DFT results

We ran self-consistent phonons (a learned potential corrected by r2SCAN+rVV10, on DFT's structure as the potential relaxed it when warm) on As4Cd (No. 92) (temperature: 300) and found that its lowest static frequency in the superlattice at 300 K by SCPH in a potential corrected to r2SCAN is 15 cm⁻¹, its static frequency of the softest mode that doubles the cell at 300 K by SCPH in a potential corrected to r2SCAN is 15 cm⁻¹, its static frequency of the lowest optical mode at Γ at 300 K by SCPH in a potential corrected to r2SCAN is 20 cm⁻¹, its anharmonicity σ at 300 K by SCPH in a potential corrected to r2SCAN+rVV10 is 0.22, its volume at 300 K by SCPH in a potential corrected to r2SCAN is 24.36 Å³ per atom and its vibrational free energy at 300 K by SCPH in a potential corrected to r2SCAN is -37.5 meV per atom. We ran r²SCAN on As2GdMn2O2Pu (No. 99) and found that its states at the Fermi level is 0.16 per eV per atom. When AsCl6Fr2Rb (No. 225) is calculated with HSE, the theoretical band gap is 4.29 eV. When Ga5MgSc4 (No. 123) is calculated with r²SCAN, the resistivity times mean free path along worst axis is 28.5 ×10⁻¹⁶ Ω m².